Zn4Ni2La (P4_2/mnm, tetragonal) by r²SCAN => unit cell volume (14 atoms) 219.8 Å³
In4N2PSb (P3m1, trigonal) by MS1 => unit cell volume (Z = 1) 177.6 Å³
Al3Ga3Pt3PdLa2 (P3m1, trigonal) by PET-MAD-S 1.6 (machine-learned potential) => unit cell volume (12 atoms) 221.8 Å³
Pd2Y6S (P2_1/c, monoclinic) by r²SCAN => unit cell volume (Z = 2) 477.5 Å³